Computed values

r2SCAN run on FeP4 in P2_1/c, 57Fe nuclear gamma resonance (NGR) spectrum finished: δ(Fe) relative to α-Fe = 0.19 mm/s, quadrupole splitting (QS) at the Fe site = -1.49 mm/s, Vzz at the Fe nucleus = -7.85 ×10²¹ V/m², Fe quadrupolar asymmetry parameter ηQ = 0.95
r2SCAN+rVV10 run on Na3Fe(NH3)(CN)5·7H2O in P-1, 57Fe nuclear gamma resonance (NGR) spectrum finished: δ(Fe) relative to α-Fe = -0.14 mm/s, quadrupole splitting (QS) at the Fe site = 0.68 mm/s, Vzz at the Fe nucleus = 4.06 ×10²¹ V/m², Fe quadrupolar asymmetry parameter ηQ = 0.14
r2SCAN run on Y5Mg5Fe4Al12Si6 in P4/mmm, 57Fe Mössbauer spectrum finished: δ(Fe) relative to α-Fe = 0.22 mm/s, quadrupole splitting (QS) at the Fe site = -0.66 mm/s, Vzz at the Fe nucleus = -3.63 ×10²¹ V/m², Fe quadrupolar asymmetry parameter ηQ = 0.74, spin magnetic moment in the Fe atomic sphere = 1.16 Bohr magnetons